First-principles data

Calculations on trigonal Mg(OH)<sub>2</sub>(0001)/cubic FeCo(110) with r2SCAN+rVV10 (remark: this method missed its lab check) yield a bulk-crystal DC dielectric constant of the film material in the thickness direction of 4.10 and a bulk ε<sub>∞</sub> of the film material along the surface normal of 2.56.
With r2SCAN+rVV10, we obtain for hexagonal BN(0001)/graphene (remark: this method missed its lab check) a bulk-crystal DC dielectric constant of the film material in the thickness direction of 3.34 and a bulk ε<sub>∞</sub> of the film material along the surface normal of 2.77.
With r2SCAN+rVV10, we obtain for cubic BaZrO<sub>3</sub>(110)/cubic Cu(110) (remark: this method missed its lab check) a bulk-crystal DC dielectric constant of the film material in the thickness direction of 50.1 and a bulk ε<sub>∞</sub> of the film material along the surface normal of 4.51.
Calculations on monoclinic Y<sub>2</sub>SiO<sub>5</sub>(11-1)/cubic Pt(111), which rearranged with r2SCAN+rVV10 (remark: this method missed its lab check) yield a bulk-crystal DC dielectric constant of the film material in the thickness direction of 11.3 and a bulk ε<sub>∞</sub> of the film material along the surface normal of 3.33.
Calculations on orthorhombic AlGaN<sub>2</sub>(010)/cubic TiN(100) with r2SCAN+rVV10 (remark: this method missed its lab check) yield a bulk-crystal DC dielectric constant of the film material in the thickness direction of 8.62 and a bulk ε<sub>∞</sub> of the film material along the surface normal of 4.74.
Calculations on orthorhombic ZrO<sub>2</sub>(100)/tetragonal MoO<sub>2</sub>(001) with r2SCAN+rVV10 (remark: this method missed its lab check) yield a bulk-crystal DC dielectric constant of the film material in the thickness direction of 21.5 and a bulk ε<sub>∞</sub> of the film material along the surface normal of 4.96.